Calculated properties

compound  symmetry  theory  result
BaSr5Mg6  Cmmm, #65  r2SCAN  density of states at the Fermi level 0.87 per eV per atom
Rb2Pd3ThS6  Fmmm, #69  r2SCAN+rVV10  convex hull distance ΔE_hull 0.0 meV/atom; E_coh 4.55 eV atom⁻¹; mass density 5.03 g/cm3; formation enthalpy with spin-orbit coupling -1.230 eV atom⁻¹